| Crystal | Symmetry | Theory | Remark | Result | experiment |
|---|---|---|---|---|---|
| Ga3O3(PO4) | R3m | DFT-r2SCAN | - | volumetric mass density 4.81 g/cm^3; E$_{hull}$ (compound itself excluded from the hull) -2 meV atom⁻¹; cohesion energy 5.10 eV/atom | density 4.843 g/cm³ (trigonal, calculated from X-ray cell) |
| Zr$_{4}$MnBi$_{2}$ | I4/mcm, tetragonal | DFT-r2SCAN | - | volumetric mass density 8.32 g/cm^3; E$_{hull}$ (compound itself excluded from the hull) -31 meV atom⁻¹; cohesion energy 4.77 eV/atom; DOS at E$_{F}$ 0.41 per eV per atom | - |
| ordered VAuAl$_{1.5}$Ga$_{0.5}$ | Fmmm, orthorhombic | DFT-r2SCAN | - | volumetric mass density 9.018 g/cm^3; average nearest-neighbor distance ⟨d$_{NN}$⟩ 2.713 Å; unit-cell parameter a 7.357 Å; lattice parameter b 7.976 Å; cell length c 8.115 Å; V-site bond length averaged over the 12 nearest neighbours 2.765 Å | - |
| KLuRuH6 | F-43m | DFT-r2SCAN | - | volumetric mass density 5.738 g/cm^3; average nearest-neighbor distance ⟨d$_{NN}$⟩ 1.893 Å; unit-cell parameter a 7.191 Å; K-site bond length averaged over the 12 nearest neighbours 2.544 Å | - |
| LaSbTe3 | R3m | optB86b-vdW | - | volumetric mass density 6.05 g/cm^3; E$_{hull}$ (compound itself excluded from the hull) 137 meV atom⁻¹ | - |
| MgAuF$_{5}$ | P$\bar{1}$, triclinic | DFT-r2SCAN | - | volumetric mass density 5.50 g/cm^3; E$_{hull}$ (compound itself excluded from the hull) 17 meV atom⁻¹; cohesion energy 3.67 eV/atom | - |
| ZrCaBP metallic glass (atomic ratio Zr:Ca:B:P = 69:19:7:5) | - | DFT-r2SCAN | a learned potential made the glass; the alloy has partly unmixed | specific mass 4.96 g/cm^3 | - |
| a-InGeTeS (atomic ratio In:Ge:Te:S = 18:31:10:41) | - | r2SCAN+rVV10 | a learned potential made the glass | specific mass 4.54 g/cm^3 | - |
| GaSiSbSe | R3m, rhombohedral | r2SCAN+rVV10 | - | volumetric mass density 4.66 g/cm^3; E$_{hull}$ (compound itself excluded from the hull) 88 meV atom⁻¹; cohesion energy 3.59 eV/atom | - |
| GaS | P$\bar{3}$m1, trigonal | DFT-r2SCAN | - | volumetric mass density 3.72 g/cm^3; E$_{hull}$ (compound itself excluded from the hull) 7 meV atom⁻¹; cohesion energy 3.67 eV/atom | GaS (P63/mmc): density 3.86 g/cm³ (298 K) |
| K$_{2}$S$_{2}$ | Cmce, orthorhombic | r2SCAN+rVV10 | - | volumetric mass density 1.92 g/cm^3; E$_{hull}$ (compound itself excluded from the hull) 22 meV atom⁻¹; cohesion energy 3.10 eV/atom | K2S2 (P-62m): density 1.973 g/cm³ |
| Na$_{8}$SnO$_{6}$ | P6$_{3}$cm, hexagonal | DFT-r2SCAN | - | volumetric mass density 2.94 g/cm^3; E$_{hull}$ (compound itself excluded from the hull) 27 meV atom⁻¹; cohesion energy 3.48 eV/atom | - |
| amorphous Si81Ca19 oxynitride with 57% N | - | r2SCAN+rVV10 | a learned potential made the glass | gravimetric density 2.830 g/cm^3; elastic modulus 140.944 GPa; mean cation coordination number 4.401; avg. bond length 1.907 Å; ΔE$_{form}$ -1.927 eV/atom | - |
| Ni$_{19}$FeO$_{20}$ | C2/c, monoclinic | r2SCAN+U | - | volumetric mass density 6.73 g/cm^3; E$_{hull}$ (compound itself excluded from the hull) 9 meV atom⁻¹ | - |
| V$_{2}$CrPd | P4/mmm, tetragonal | DFT-r2SCAN | - | volumetric mass density 7.88 g/cm^3 | - |
| Dy$_{3}$PbC | Pm$\bar{3}$m, cubic | DFT-r2SCAN | - | volumetric mass density 10.03 g/cm^3; E$_{hull}$ (compound itself excluded from the hull) -25 meV atom⁻¹; DOS at E$_{F}$ 0.42 per eV per atom | - |
| Cs$_{2}$Fe$_{2}$ZrMo$_{6}$O$_{24}$ | P$\bar{1}$, triclinic | r2SCAN+U | - | volumetric mass density 3.89 g/cm^3; E$_{hull}$ (compound itself excluded from the hull) -3 meV atom⁻¹ | - |
| Li$_{2}$NbO$_{3}$ | Immm, orthorhombic | DFT-r2SCAN | - | volumetric mass density 4.69 g/cm^3; E$_{hull}$ (compound itself excluded from the hull) 82 meV atom⁻¹; cohesion energy 5.56 eV/atom; DOS at E$_{F}$ 0.22 per eV per atom | - |
| Pb$_{2}$BiAuS$_{4}$ | Cm, monoclinic | rev-vdW-DF2 | - | volumetric mass density 7.54 g/cm^3; E$_{hull}$ (compound itself excluded from the hull) 49 meV atom⁻¹ | - |
| Ag$_{2}$PdGeSe$_{4}$ | I$\bar{4}$, tetragonal | r2SCAN+rVV10 | elastically unstable | volumetric mass density 6.05 g/cm^3 | - |
| K$_{4}$IrAgSn$_{9}$ | Fmm2, orthorhombic | r2SCAN+rVV10 | - | volumetric mass density 4.88 g/cm^3; E$_{hull}$ (compound itself excluded from the hull) 70 meV atom⁻¹; cohesion energy 3.26 eV/atom | - |
| Be6BC2 | Immm | DFT-r2SCAN | - | volumetric mass density 2.31 g/cm^3; E$_{hull}$ (compound itself excluded from the hull) 79 meV atom⁻¹; cohesion energy 5.04 eV/atom; DOS at E$_{F}$ 0.11 per eV per atom | - |
| Ti$_{6}$Ge$_{2}$C | P$\bar{3}$m1, trigonal | DFT-r2SCAN | - | volumetric mass density 5.32 g/cm^3; E$_{hull}$ (compound itself excluded from the hull) 236 meV atom⁻¹; cohesion energy 5.30 eV/atom; DOS at E$_{F}$ 0.72 per eV per atom | - |
| CaLaCo2Al4 | P21/m | DFT-PBEsol | - | volumetric mass density 4.65 g/cm^3; E$_{hull}$ (compound itself excluded from the hull) 71 meV atom⁻¹; DOS at E$_{F}$ 0.45 per eV per atom | - |
| amorphous Zr50Bi37Ti13 oxide | - | r2SCAN+rVV10 | a learned potential made the glass | specific mass 6.53 g/cm^3 | - |
| Al(NO$_{3}$)$_{3}$ | P$\bar{3}$c1, trigonal | DFT-r2SCAN | - | volumetric mass density 1.94 g/cm^3; cohesion energy 4.10 eV/atom | - |
| Ag$_{2}$AuF$_{6}$ | P2$_{1}$/c, monoclinic | DFT-r2SCAN | - | volumetric mass density 6.48 g/cm^3 | - |
| Zn$_{3}$Mn$_{5}$O$_{8}$ | I$\bar{4}$3m, cubic | r2SCAN+U | - | volumetric mass density 4.89 g/cm^3; E$_{hull}$ (compound itself excluded from the hull) 19 meV atom⁻¹ | - |
| Pr$_{3}$NiSn$_{2}$ | Pnma, orthorhombic | DFT-r2SCAN | - | volumetric mass density 6.95 g/cm^3; E$_{hull}$ (compound itself excluded from the hull) 17 meV atom⁻¹; DOS at E$_{F}$ 0.43 per eV per atom | - |
| FeGa$_{2}$Sn | P$\bar{4}$2$_{1}$m, tetragonal | DFT-r2SCAN | - | volumetric mass density 7.33 g/cm^3; E$_{hull}$ (compound itself excluded from the hull) 114 meV atom⁻¹; cohesion energy 3.37 eV/atom; DOS at E$_{F}$ 0.25 per eV per atom | - |
| Sn2H7N3O2 | P-1 | r2SCAN+D3(BJ) | - | volumetric mass density 3.179 g/cm^3; average nearest-neighbor distance ⟨d$_{NN}$⟩ 1.388 Å; lattice parameter b 7.153 Å; cell length c 10.28 Å; Sn-site bond length averaged over the 2 nearest neighbours 1.707 Å | - |
| Li2NiMn(PO4)2 | P21/m | r2SCAN+U | - | volumetric mass density 3.66 g/cm^3; E$_{hull}$ (compound itself excluded from the hull) 4 meV atom⁻¹ | - |